Ga3GeZr4 (No. 25) was studied in r2SCAN, where its magnetic moment equals 0.00 μB per formula unit.
Mn2CSb (P63/mmc) was studied in r2SCAN (remark: another spin order may be lower), where its magnetic moment per formula unit equals 5.26 μB.
Within r2SCAN, InMnY (No. 156) is found to have a total spin moment of 0.01 μB/formula unit.
Within r2SCAN+rVV10, Al2Cu2S3Te (No. 5) is found to have a magnetic moment per formula unit of 0.00 μB.
Within r2SCAN+U, Ca5O10V2 (No. 14) is found to have a net moment m per formula unit of 0.00 Bohr magnetons.
Within r2SCAN, NaTl7U2O10 (P1) is found to have a magnetic moment per formula unit of 0.00 μB.
LiMoO7P2 (No. 5) was studied in r2SCAN+U, where its magnetic moment equals 0.00 μB/formula unit.
anti-ThCr2Si2-type BiEr2O2 was studied in r2SCAN (remark: 4f moments left out), where its net magnetic moment equals 0.00 μB/formula unit.
Within r2SCAN, GdFe2Co4Si2 (P4/mmm) is found to have a magnetic moment per formula unit of 4.19 μB.
Within r2SCAN+rVV10, InSe2Y (No. 166) is found to have a net magnetic moment of 0.00 μB per formula unit.
Within vdW-DF-C09, Co4Rh3 (No. 160) (remark: another spin order may be lower) is found to have a net moment m per formula unit of 7.16 Bohr magnetons.
Within r2SCAN+U, MnO5Sr3 (No. 139) is found to have a total spin moment of 0.00 μB per formula unit.